Computed values

According to r2SCAN+rVV10, Y2CdS4 thiospinel has a heat capacity at constant volume (50 K) of 44.1 J/(mol K), a heat capacity at constant volume (100 K) of 98.7 J/(mol K), a heat capacity at constant volume (200 K) of 147.0 J/(mol K), a heat capacity at constant volume (298 K) of 161.0 J/(mol K), a heat capacity at constant volume (600 K) of 170.8 J/(mol K) and a heat capacity at constant volume (1000 K) of 173.6 J/(mol K).

At the r²SCAN level, CuAlSeS (Cc) shows a heat capacity at constant volume (50 K) of 25.6 J/(mol K), a heat capacity at constant volume (100 K) of 52.0 J/(mol K), a heat capacity at constant volume (200 K) of 79.2 J/(mol K), a heat capacity at constant volume (298 K) of 88.8 J/(mol K), a heat capacity at constant volume (600 K) of 96.8 J/(mol K) and a heat capacity at constant volume (1000 K) of 98.8 J/(mol K).